Simulation summary

compound, space group, theory, result, expt.
Sr2Cu3ZnGa4, P-4m2, r2SCAN, energy above hull 58 meV/atom; cohesive energy 3.14 eV/atom; states at Fermi level 0.44 per eV per atom; unenhanced Sommerfeld coefficient 10.4 mJ/(mol K²); density 6.20 g/cm³, -
Mg5 Pd2 Zn5, "Immm, No. 71", r2SCAN, energy above hull 83 meV/atom; cohesive energy 2.32 eV/atom; states at Fermi level 0.26 per eV per atom; unenhanced Sommerfeld coefficient 7.3 mJ/(mol K²); density 5.30 g/cm³, -
Mn1 Se4 Zr1, "C2/m, No. 12", r2SCAN+rVV10, energy above hull 81 meV/atom; cohesive energy 4.43 eV/atom; states at Fermi level 0.22 per eV per atom; unenhanced Sommerfeld coefficient 3.18 mJ/(mol K²); density 5.45 g/cm³, -
Ge2 La5 P2, "Cmce, No. 64", r2SCAN+rVV10, energy above hull 51 meV/atom; cohesive energy 5.31 eV/atom; states at Fermi level 0.80 per eV per atom; unenhanced Sommerfeld coefficient 17.01 mJ/(mol K²); density 6.15 g/cm³, -
CrFe2Ru, P4/mmm, r2SCAN, energy above hull 99 meV/atom; cohesive energy 4.68 eV/atom; states at Fermi level 0.96 per eV per atom; unenhanced Sommerfeld coefficient 9.08 mJ/(mol K²); density 8.59 g/cm³, -
Al1 Ga3 Ti6, "P2_1/m, No. 11", r2SCAN, energy above hull 85 meV/atom; cohesive energy 4.43 eV/atom; states at Fermi level 0.49 per eV per atom; unenhanced Sommerfeld coefficient 11.5 mJ/(mol K²); density 5.41 g/cm³, -
Ti6AlSn, P-6m2, r2SCAN, energy above hull 21 meV/atom; cohesive energy 4.67 eV/atom; states at Fermi level 0.67 per eV per atom; unenhanced Sommerfeld coefficient 12.56 mJ/(mol K²); density 5.21 g/cm³; formation energy with spin-orbit coupling -0.299 eV/atom, -
Al1 Ni1 Y1, "Pbcm, No. 57", r2SCAN, energy above hull 17 meV/atom; cohesive energy 4.70 eV/atom; states at Fermi level 0.68 per eV per atom; unenhanced Sommerfeld coefficient 4.77 mJ/(mol K²); density 5.30 g/cm³, -
CoRhIr, P3m1, r2SCAN, energy above hull 58 meV/atom; cohesive energy 5.73 eV/atom; states at Fermi level 1.19 per eV per atom; unenhanced Sommerfeld coefficient 8.43 mJ/(mol K²); density 14.92 g/cm³; formation energy with spin-orbit coupling 0.024 eV/atom, -
Cu5 Rh2, "C2/c, No. 15", r2SCAN, energy above hull 61 meV/atom; cohesive energy 4.28 eV/atom; states at Fermi level 0.84 per eV per atom; unenhanced Sommerfeld coefficient 13.86 mJ/(mol K²); density 10.14 g/cm³, -
Ag1 Cu1 La2 Si2, "P-6m2, No. 187", r2SCAN, energy above hull 26 meV/atom; cohesive energy 4.62 eV/atom; states at Fermi level 0.26 per eV per atom; unenhanced Sommerfeld coefficient 3.72 mJ/(mol K²); density 6.18 g/cm³, -
Ba2Ni2Ge2N, C2/m, r2SCAN, energy above hull 30 meV/atom; cohesive energy 4.27 eV/atom; states at Fermi level 0.40 per eV per atom; unenhanced Sommerfeld coefficient 6.65 mJ/(mol K²); density 6.06 g/cm³, -
Ga2 Mg2 Rh3, "C2/m, No. 12", r2SCAN, energy above hull 108 meV/atom; cohesive energy 4.21 eV/atom; states at Fermi level 0.41 per eV per atom; unenhanced Sommerfeld coefficient 6.79 mJ/(mol K²); density 7.66 g/cm³, -
Cr3C2, R-3c, r2SCAN, energy above hull 51 meV/atom; cohesive energy 5.09 eV/atom; states at Fermi level 0.57 per eV per atom; unenhanced Sommerfeld coefficient 6.70 mJ/(mol K²); density 6.11 g/cm³, "Cr3C2 (Pnma): cohesive energy = 5.59 eV per atom (from measured formation heat and elemental cohesive energies), density = 6.68 g/cm³ (288 to 298 K)"
Cu2 Se4 Ta1, "P-42m, No. 111", r2SCAN+rVV10, energy above hull 89 meV/atom; cohesive energy 4.40 eV/atom; states at Fermi level 0.60 per eV per atom; unenhanced Sommerfeld coefficient 9.87 mJ/(mol K²); density 6.15 g/cm³; formation energy with spin-orbit coupling -0.488 eV/atom, -
Ba1 O16 V8, "P-1, No. 2", r2SCAN, energy above hull 0.0 meV/atom; cohesive energy 6.15 eV/atom; states at Fermi level 0.25 per eV per atom; unenhanced Sommerfeld coefficient 15.0 mJ/(mol K²); density 4.65 g/cm³, -